Q: What does r2SCAN+rVV10 give for Pd(001) on W2C(111) (ζ-Fe2N structure)?
A: The W_sep is 4.12 J m-2, the work of adhesion W_ad (at most 2γ_metal) is 4.12 J m-2, the wetting angle is 15 deg and the interface spacing is 1.47 Å.

Task: estimate the r2SCAN, at 300 K with vibrations result for Sc7HfIr16Al8 (space group Fm-3m).
Answer: r2SCAN volume at 300 K including vibrational effects 15.11 Å³/atom

Q: What does r2SCAN+SOC give for Nb3Ta2Mo2 (space group R-3m)?
A: The average volume per atom is 17.2 Å³/atom.

Q: What does r²SCAN give for antiperovskite Sc3InN?
A: The Fermi-level DOS projected onto Sc 3d orbitals (per eV per Sc atom) is 0.75, the Fermi-level DOS projected onto In 5s orbitals (per eV per In atom) is 0.00, the Fermi-level DOS projected onto In 5p orbitals (per eV per In atom) is 0.007 and the Fermi-level DOS projected onto N 2p orbitals (per eV per N atom) is 0.024.

Task: estimate the r²SCAN result for MgNiRh4In2 (space group P4/mmm).
Answer: total magnetic moment per atom 0.29 μB/atom

Q: What does r2SCAN+rVV10 shifted to the HSE06 gap give for KLiInCl3 (space group P21/m)?
A: The n(0) is 1.79, the ε_∞ is 3.19, the real part of the complex refractive index at 589 nm is 1.84, the zero-frequency electronic birefringence Δn(0) is 0.040, the Δn(589 nm) is 0.062 and the Abbe value is 18.

Q: What does r2SCAN+rVV10 give for P-3m1 Ba5Nb4O15(0001) on Pnma LaBO3(011)?
A: The W_sep is 1.24 J m-2, the closest atomic contact across the interface is 2.51 Å and the interfacial dipole energy is -0.64 eV.

Q: What does r²SCAN give for Ca2ZnAsP (space group Cmc21)?
A: The high-frequency edge of the phonon DOS is 331 1/cm, the highest Γ-point LO phonon wavenumber is 331 1/cm, the average phonon wavenumber is 176 1/cm, the Debye temperature from the mean phonon frequency is 338 K, the maximum phonon gap is 0 1/cm and the ZPE is 32.7 meV per atom.

Task: estimate the r2SCAN+rVV10 result for CsKTlSb (space group Amm2).
Answer: Bader partial charge averaged over Cs sites 0.67 e, Bader partial charge averaged over K sites 0.76 e, Bader partial charge averaged over Tl sites -0.31 e and Bader partial charge averaged over Sb sites -1.13 e

Task: estimate the HSE result for Ag3Zn8AuSc4O16 (space group P-3m1).
Answer: theoretical band gap in the presence of spin-orbit coupling 2.61 eV

Q: What does PET-MAD-S 1.6 (machine-learned potential) give for Hf5TeS3 (space group No. 8)?
A: The bulk modulus B is 93 GPa.

Task: estimate the HSE06+SOC result for ZnSnAs2 (space group No. 115).
Answer: electrical conductivity per relaxation time σ/τ of the undoped material at 300 K 0.00015 ×10¹⁸ per Ω m s, electrical conductivity per relaxation time σ/τ of the undoped material at 600 K 0.033 ×10¹⁸ per Ω m s and electrical conductivity per relaxation time σ/τ of the undoped material at 900 K 0.29 ×10¹⁸ per Ω m s

Task: estimate the r²SCAN result for Pd2Pt9Cu (space group No. 123).
Answer: closest Pt–Cu contact distance 2.72 Å, Pt–Pt nearest-neighbor distance 2.72 Å and closest Pd–Pt contact distance 2.76 Å

Q: What does r2SCAN+U shifted to the HSE06 gap give for Ca2CoPdO5 (space group No. 36)?
A: The theoretical absorption onset energy minus bandgap is 0.53 eV, the threshold energy for direct absorption of 10 per micrometer is 2.31 eV, the α at 589 nm (direct transitions only) is 8.7 per μm and the photovoltaic efficiency limit of a 0.5 μm film from direct optical transitions is 20.0 %.

Q: What does r2SCAN+U give for Li2AgCrF8 (space group No. 65)?
A: The closest Cr–F contact distance is 1.79 Å, the closest Li–F contact distance is 1.98 Å and the closest Ag–F contact distance is 2.02 Å.

Q: What does HSE06+D3 give for Sn25Sb2S51 (space group P3)?
A: The ΔH_f is -0.47 eV atom⁻¹.